First-principles data

r2SCAN run on trigonal Cd2 Cs1 F6 (space group P-31m) finished: degree of spin polarization of the current = -100 %
r2SCAN run on tetragonal Co1 Ga2 Rh3 (space group P4/mmm) finished: degree of spin polarization of the current = 46 %
r2SCAN+rVV10 run on monoclinic Mn1 Te4 Tl2 U1 (space group P2/m) finished: degree of spin polarization of the current = 100 %
r2SCAN+U run on Cs2V3MoF12 (space group R-3m) finished: degree of spin polarization of the current = 100 %